Simulation summary

1. monoclinic InKRb2F6: DFT (r2SCAN) bandgap (r2SCAN, SOC not included) 6.37 eV